According to r²SCAN, WAlB4 (Immm) has an ωp of 5.94 eV, an rms Fermi velocity ⟨v_F²⟩^(1/2) of 6.02 ×10⁵ m/s, a ρ·λ of 9.41 ×10⁻¹⁶ Ω m², a minimum plasma frequency of 5.10 eV, a largest principal plasma frequency of 6.71 eV and a product of resistivity and electron mean free path along the most favourable axis of 8.03 ×10⁻¹⁶ Ω m².

At the r²SCAN level, monoclinic Pt3P2 (C2/c, no. 15) shows an ωp of 3.25 eV, an rms Fermi velocity ⟨v_F²⟩^(1/2) of 5.09 ×10⁵ m/s, a ρ·λ of 24.7 ×10⁻¹⁶ Ω m², a minimum plasma frequency of 3.00 eV, a largest principal plasma frequency of 3.42 eV and a product of resistivity and electron mean free path along the most favourable axis of 22.4 ×10⁻¹⁶ Ω m².

At the r²SCAN level, tetragonal PdRh2Sb (P4/mmm, no. 123) shows an ωp of 3.18 eV, an rms Fermi velocity ⟨v_F²⟩^(1/2) of 2.69 ×10⁵ m/s, a ρ·λ of 14.0 ×10⁻¹⁶ Ω m², a minimum plasma frequency of 2.85 eV, a largest principal plasma frequency of 3.33 eV and a product of resistivity and electron mean free path along the most favourable axis of 13.0 ×10⁻¹⁶ Ω m².

According to r²SCAN, trigonal Al2Au3NiZr2 (P3m1, no. 156) has an ωp of 2.98 eV, an rms Fermi velocity ⟨v_F²⟩^(1/2) of 3.76 ×10⁵ m/s, a ρ·λ of 23.0 ×10⁻¹⁶ Ω m², a minimum plasma frequency of 1.77 eV, a largest principal plasma frequency of 3.43 eV and a product of resistivity and electron mean free path along the most favourable axis of 18.3 ×10⁻¹⁶ Ω m².

According to r²SCAN, Na6Au2O (Fm-3m) has an ωp of 2.96 eV, an rms Fermi velocity ⟨v_F²⟩^(1/2) of 5.73 ×10⁵ m/s and a ρ·λ of 32.6 ×10⁻¹⁶ Ω m².

At the r²SCAN level, orthorhombic Pd9Ce2Sb3 (Cmcm, no. 63) shows an ωp of 2.55 eV, an rms Fermi velocity ⟨v_F²⟩^(1/2) of 3.05 ×10⁵ m/s, a ρ·λ of 24.7 ×10⁻¹⁶ Ω m², a minimum plasma frequency of 2.37 eV, a largest principal plasma frequency of 2.77 eV and a product of resistivity and electron mean free path along the most favourable axis of 22.5 ×10⁻¹⁶ Ω m².

According to r²SCAN, orthorhombic Mo13W3 (Amm2, no. 38) has an ωp of 7.86 eV, an rms Fermi velocity ⟨v_F²⟩^(1/2) of 8.52 ×10⁵ m/s, a ρ·λ of 7.20 ×10⁻¹⁶ Ω m², a minimum plasma frequency of 7.74 eV, a largest principal plasma frequency of 7.99 eV and a product of resistivity and electron mean free path along the most favourable axis of 6.96 ×10⁻¹⁶ Ω m².

According to r²SCAN, SmOs2 (P63/mmc) has an ωp of 3.96 eV, an rms Fermi velocity ⟨v_F²⟩^(1/2) of 3.30 ×10⁵ m/s, a ρ·λ of 11.1 ×10⁻¹⁶ Ω m², a minimum plasma frequency of 3.88 eV, a largest principal plasma frequency of 4.10 eV and a product of resistivity and electron mean free path along the most favourable axis of 9.79 ×10⁻¹⁶ Ω m².